DFT results

We ran DFT-PBEsol on tetragonal Ti2Ir2Co2ZnGa in P-4m2 and found that its unit cell volume is 104.6 Å³ and its number of atoms in the cell is 8.
We ran DFT-PBEsol on BaPbAlTaO6 in F-43m and found that its unit cell volume is 492.9 Å³, its number of formula units Z is 4 and its volume per atom is 12.32 Å³.